Computed values

CuGaCl4 [No. 112] by r2SCAN => Cv(50 K) 58.8 J/(mol K), Cv(100 K) 96.0 J/(mol K), Cv(200 K) 128.4 J/(mol K), Cv(298 K) 138.6 J/(mol K), Cv(600 K) 147.0 J/(mol K), Cv(1000 K) 148.8 J/(mol K)
MgIrF6 [No. 149] by r2SCAN => Cv(50 K) 27.2 J/(mol K), Cv(100 K) 73.6 J/(mol K), Cv(200 K) 135.2 J/(mol K), Cv(298 K) 163.2 J/(mol K), Cv(600 K) 188.8 J/(mol K), Cv(1000 K) 195.2 J/(mol K)
CsIn7S9 [No. 59] by r2SCAN+rVV10 => Cv(50 K) 143 J/(mol K), Cv(100 K) 257 J/(mol K), Cv(200 K) 360 J/(mol K), Cv(298 K) 393 J/(mol K), Cv(600 K) 416 J/(mol K), Cv(1000 K) 422 J/(mol K)
La4NiCo3O12 [P-1] by r2SCAN+U => Cv(50 K) 62 J/(mol K), Cv(100 K) 170 J/(mol K), Cv(200 K) 328 J/(mol K), Cv(298 K) 402 J/(mol K), Cv(600 K) 470 J/(mol K), Cv(1000 K) 488 J/(mol K)
AlB2-type MnB2 by r2SCAN => Cv(50 K) 3.3 J/(mol K), Cv(100 K) 14.7 J/(mol K), Cv(200 K) 34.2 J/(mol K), Cv(298 K) 47.7 J/(mol K), Cv(600 K) 65.4 J/(mol K), Cv(1000 K) 71.1 J/(mol K); vs experimental value: heat capacity 53.6 J/(mol K) (hexagonal, 298.15 K)
Dy2Fe2Si2C [No. 12] by r2SCAN => Cv(50 K) 31.5 J/(mol K), Cv(100 K) 77.7 J/(mol K), Cv(200 K) 128.1 J/(mol K), Cv(298 K) 148.4 J/(mol K), Cv(600 K) 166.6 J/(mol K), Cv(1000 K) 171.5 J/(mol K)
CoSbS [P213] by r2SCAN => Cv(50 K) 11.1 J/(mol K), Cv(100 K) 34.8 J/(mol K), Cv(200 K) 59.4 J/(mol K), Cv(298 K) 67.2 J/(mol K), Cv(600 K) 72.9 J/(mol K), Cv(1000 K) 74.1 J/(mol K)
Sr4GeN4 [No. 15] by r2SCAN => Cv(50 K) 45.9 J/(mol K), Cv(100 K) 104.4 J/(mol K), Cv(200 K) 163.8 J/(mol K), Cv(298 K) 189.9 J/(mol K), Cv(600 K) 214.2 J/(mol K), Cv(1000 K) 220.5 J/(mol K)
NbMnSi [No. 189] by r2SCAN => Cv(50 K) 8.4 J/(mol K), Cv(100 K) 31.5 J/(mol K), Cv(200 K) 56.4 J/(mol K), Cv(298 K) 65.4 J/(mol K), Cv(600 K) 72.3 J/(mol K), Cv(1000 K) 73.8 J/(mol K)
Zn3SeS2 [No. 9] by r2SCAN => Cv(50 K) 39.6 J/(mol K), Cv(100 K) 84.0 J/(mol K), Cv(200 K) 124.8 J/(mol K), Cv(298 K) 137.4 J/(mol K), Cv(600 K) 146.4 J/(mol K), Cv(1000 K) 148.2 J/(mol K)
PrRhSn [P-62m] by r2SCAN => Cv(50 K) 35.1 J/(mol K), Cv(100 K) 60.0 J/(mol K), Cv(200 K) 70.5 J/(mol K), Cv(298 K) 72.9 J/(mol K), Cv(600 K) 74.4 J/(mol K), Cv(1000 K) 74.7 J/(mol K)
Cs6PbS4 [No. 186] by r2SCAN+rVV10 => Cv(50 K) 172 J/(mol K), Cv(100 K) 233 J/(mol K), Cv(200 K) 262 J/(mol K), Cv(298 K) 268 J/(mol K), Cv(600 K) 273 J/(mol K), Cv(1000 K) 274 J/(mol K)
InGeAsS [P3m1] by r2SCAN+rVV10 => Cv(50 K) 31.6 J/(mol K), Cv(100 K) 59.2 J/(mol K), Cv(200 K) 84.8 J/(mol K), Cv(298 K) 92.4 J/(mol K), Cv(600 K) 98.0 J/(mol K), Cv(1000 K) 99.2 J/(mol K)
Sr(VO)2(PO4)2 [Fdd2] by r2SCAN+U => Cv(50 K) 28 J/(mol K), Cv(100 K) 94 J/(mol K), Cv(200 K) 192 J/(mol K), Cv(298 K) 249 J/(mol K), Cv(600 K) 327 J/(mol K), Cv(1000 K) 354 J/(mol K)
Mn5GaSe8 [F-43m] by r2SCAN => Cv(50 K) 123 J/(mol K), Cv(100 K) 244 J/(mol K), Cv(200 K) 315 J/(mol K), Cv(298 K) 333 J/(mol K), Cv(600 K) 346 J/(mol K), Cv(1000 K) 347 J/(mol K)
Ca2MnN3 [No. 15] by r2SCAN => Cv(50 K) 15.6 J/(mol K), Cv(100 K) 50.4 J/(mol K), Cv(200 K) 94.8 J/(mol K), Cv(298 K) 115.8 J/(mol K), Cv(600 K) 138.6 J/(mol K), Cv(1000 K) 145.2 J/(mol K)
NiAuF6 [R-3] by r2SCAN+U => Cv(50 K) 32.8 J/(mol K), Cv(100 K) 83.2 J/(mol K), Cv(200 K) 142.4 J/(mol K), Cv(298 K) 168.0 J/(mol K), Cv(600 K) 190.4 J/(mol K), Cv(1000 K) 196.0 J/(mol K)
elpasolite Cs2KCrF6 by r2SCAN+U => Cv(50 K) 77 J/(mol K), Cv(100 K) 138 J/(mol K), Cv(200 K) 197 J/(mol K), Cv(298 K) 221 J/(mol K), Cv(600 K) 241 J/(mol K), Cv(1000 K) 246 J/(mol K)
KAg2PS4 [No. 121] by r2SCAN => Cv(50 K) 73.6 J/(mol K), Cv(100 K) 120.8 J/(mol K), Cv(200 K) 162.4 J/(mol K), Cv(298 K) 179.2 J/(mol K), Cv(600 K) 193.6 J/(mol K), Cv(1000 K) 197.6 J/(mol K)
Fe3TeO8 [P2] by r2SCAN+U => Cv(50 K) 18 J/(mol K), Cv(100 K) 73 J/(mol K), Cv(200 K) 170 J/(mol K), Cv(298 K) 223 J/(mol K), Cv(600 K) 276 J/(mol K), Cv(1000 K) 290 J/(mol K)
HfBeSi [No. 194] by r2SCAN => Cv(50 K) 10.2 J/(mol K), Cv(100 K) 25.8 J/(mol K), Cv(200 K) 46.8 J/(mol K), Cv(298 K) 57.9 J/(mol K), Cv(600 K) 69.3 J/(mol K), Cv(1000 K) 72.9 J/(mol K)
NiMnO2(OH) [No. 36] by r2SCAN+U => Cv(50 K) 8.4 J/(mol K), Cv(100 K) 33.0 J/(mol K), Cv(200 K) 74.4 J/(mol K), Cv(298 K) 97.8 J/(mol K), Cv(600 K) 125.4 J/(mol K), Cv(1000 K) 136.8 J/(mol K)
KNaO [No. 129] by r2SCAN => Cv(50 K) 16.8 J/(mol K), Cv(100 K) 39.9 J/(mol K), Cv(200 K) 61.5 J/(mol K), Cv(298 K) 68.1 J/(mol K), Cv(600 K) 73.2 J/(mol K), Cv(1000 K) 74.1 J/(mol K)
ordered Cd0.5Zn0.5GeP2 [No. 82] by r2SCAN => Cv(50 K) 22.8 J/(mol K), Cv(100 K) 47.6 J/(mol K), Cv(200 K) 77.2 J/(mol K), Cv(298 K) 88.0 J/(mol K), Cv(600 K) 96.8 J/(mol K), Cv(1000 K) 98.8 J/(mol K)